DFT results

HgNiO<sub>6</sub>Pu [No. 15] / r2SCAN+U / hole mass 5° off [101] 3.4 m0 / hole mass along the b-axis 4.1 m0 / valence-band hole effective mass at an angle of 23° to a 8.2 m0
Fe2(SeO3)3 [P63/m] / r2SCAN+U / energy above hull (E<sub>hull</sub>) 0.0 meV atom⁻¹ / density ρ 4.06 g cm⁻³
DyAsO<sub>4</sub> (dysprosium orthoarsenate) [No. 141], for T = 600 K / DFT (r2SCAN) / median MFP of heat-carrying phonons 23 nm / median group velocity of heat-carrying phonons 3.1 km s⁻¹ / median relaxation time τ of the heat carriers 7.1 ps
Br<sub>6</sub>CdK<sub>4</sub> [No. 167] / r2SCAN+rVV10 shifted to the HSE06 gap / optical absorption edge at 1 μm⁻¹ (direct transitions only) 4.77 eV / calculated absorption edge offset above E<sub>g</sub> 0.26 eV / optical absorption edge at 10 μm⁻¹ (direct transitions only) 5.16 eV / direct contribution to the absorption coefficient at 589 nm 0.00 per μm / ideal solar cell efficiency for a 0.5 μm thick absorber with direct absorption only 0.0 %